Calculated properties

At the r2SCAN level, monoclinic Zn₂TeO₅ (space group P2₁) shows a magnetic moment of 0.00 μB per formula unit.

According to HSE06, tetragonal NaCuTe (space group P4/nmm) has a magnetic moment of 0.00 μB per formula unit.

At the r2SCAN+rVV10 level, HgIn2Se4 (space group I-42m) shows a magnetic moment of 0.00 μB per formula unit.

According to HSE06, trigonal Ti₃Co₂Cu (space group P3̄m1) (remark: doubtful; another spin order may be lower) has a magnetic moment of 0.89 μB per formula unit.